Computed values

r²SCAN+U gives LaNiO2(O2) (space group P-1) a Vzz(La) of 9.59 ×10²¹ V/m², an EFG asymmetry parameter η at the La site of 0.42, an abs(CQ) for La of 47.8 MHz, a highest nuclear quadrupole resonance frequency of lanthanum of 10.0 MHz, a Vzz(Ni) of -9.38 ×10²¹ V/m² and an EFG asymmetry parameter η at the Ni site of 0.25.
r2SCAN meta-GGA gives tetragonal Zr₂FeH₅ (space group P4/ncc, #130) a Vzz(Zr) of 1.96 ×10²¹ V/m², an EFG asymmetry parameter η at the Zr site of 0.48, an abs(CQ) for Zr of 8.33 MHz, a highest nuclear quadrupole resonance frequency of zirconium of 2.40 MHz, a Vzz(Fe) of -0.74 ×10²¹ V/m² and an EFG asymmetry parameter η at the Fe site of 0.00.
r2SCAN meta-GGA gives trigonal BaSnGe (space group P3m1, #156) a Vzz(Ge) of -4.50 ×10²¹ V/m², an EFG asymmetry parameter η at the Ge site of 0.00, an abs(CQ) for Ge of 21.3 MHz and a highest nuclear quadrupole resonance frequency of germanium of 3.55 MHz.
r2SCAN meta-GGA gives tetragonal Zr₅AlSb₂ (space group I4/mcm, #140) a Vzz(Al) of 1.34 ×10²¹ V/m², an EFG asymmetry parameter η at the Al site of 0.00, an abs(CQ) for Al of 4.75 MHz, a highest nuclear quadrupole resonance frequency of aluminum of 1.43 MHz, a Vzz(Sb) of 12.0 ×10²¹ V/m² and an EFG asymmetry parameter η at the Sb site of 0.93.